Simulation summary

Crystal & Space group & Method & Result \\
\hline
epsilon-FeSi & P213 & MACE-MPA-0 (machine-learned potential) & unit-cell volume (8 atoms) 85.96 Å³ \\
intermetallic TaNi$_{6}$Cd & P4/mmm, no. 123 & N12 & unit-cell volume 97.52 Å³; number of formula units Z 1 \\
sodium thallium telluride (NaTlTe$_{2}$) & P$\bar{6}$m2, no. 187 & SCAN & unit-cell volume 141.6 Å³; number of formula units Z 1; volume per atom 35.41 Å³ \\
intermetallic Tc$_{2}$Fe$_{3}$Al$_{3}$ & Immm, no. 71 & r2SCAN & unit-cell volume (Z = 2) 211.0 Å³; volume per atom 13.19 Å³ \\
cobalt aluminum chloride (CoAlCl$_{6}$) & C2, no. 5 & r2SCAN+rVV10 & unit-cell volume (16 atoms) 336.4 Å³ \\
intermetallic Ca$_{3}$Pd$_{2}$ & Immm, no. 71 & AM05 & unit-cell volume (10 atoms) 249.0 Å³ \\
magnesium cadmium sulfide (Mg$_{2}$Cd$_{3}$S$_{5}$) & Imm2, no. 44 & PBEsol & unit-cell volume 476.1 Å³; number of formula units Z 2 \\
ordered Sn$_{0.1}$Ge$_{0.9}$ & P2/c, no. 13 & r2SCAN+rVV10 & unit-cell volume (20 atoms) 474.0 Å³ \\
tantalum monophosphide (TaP) & P6$_{3}$/mmc, no. 194 & r2SCAN+SOC & unit-cell volume (8 atoms) 127.3 Å³; volume per atom 15.91 Å³ \\
thortveitite-type indium pyrosilicate & - & PET-OMAD-S (machine-learned potential) & unit-cell volume 265.1 Å³; number of atoms in the cell 22 \\
titanium tantalum nickel silicide (TiTaNi$_{2}$Si$_{4}$) & Pmm2, no. 25 & MACE-MPA-0 (machine-learned potential) & unit-cell volume (Z = 1) 107.8 Å³ \\
nickel indium antimonide (Ni$_{2}$In$_{3}$Sb) & Fmm2, no. 42 & r2SCAN+rVV10 & unit-cell volume 437.9 Å³; number of atoms in the cell 24 \\
Ta3VO10 & Amm2 & PBE & unit-cell volume 460.5 Å³; number of formula units Z 2 \\
zirconium nickel sulfide (ZrNi$_{4}$S$_{4}$) & I$\bar{4}$2m, no. 121 & SevenNet-l3i5 (machine-learned potential) & unit-cell volume (18 atoms) 299.0 Å³ \\
ScGa$_{3}$N$_{3}$As & P3m1, no. 156 & PBEsol & unit-cell volume 116.1 Å³; number of atoms in the cell 8 \\
BaTlSCl & R3m, no. 160 & r2SCAN+rVV10 & unit-cell volume (hexagonal axes, Z = 3) 399.6 Å³ \\